First-principles data

Crystal & Symmetry & Method & Computed QP gap Eg (G₀W₀, no e–h interaction) [eV] \\
\hline
hexagonal perovskite Ta4Ba5O15 & - & G0W0@r2SCAN, before the exciton & 5.09 \\
LiBePO4 & I-4 & G0W0@r2SCAN, before the exciton & 10.42 \\
potassium magnesium trichloride & Pnma, #62 & G0W0@r2SCAN, before the exciton & 8.19 \\
Sc4S7O23 & P1, #1 & G0W0@r2SCAN, before the exciton & 6.73 \\
MgCa2P2 & Pnma, #62 & G0W0@r2SCAN, before the exciton & 2.61 \\
half-Heusler lithium zinc nitride & - & G0W0@r2SCAN, before the exciton & 2.00 \\
ZrAl2MgN4 & I-4, #82 & G0W0@r2SCAN, before the exciton & 4.73 \\
K2CaP4O12 & I-4 & G0W0@r2SCAN, before the exciton & 9.51 \\